K4ZnAs2 (R-3m) | DFT (r2SCAN) | net magnetic moment: 0.00 μB per formula unit
Zn3Mo2O9 (P21/m, #11) | HSEsol | total moment μ_tot: 0.00 μB per formula unit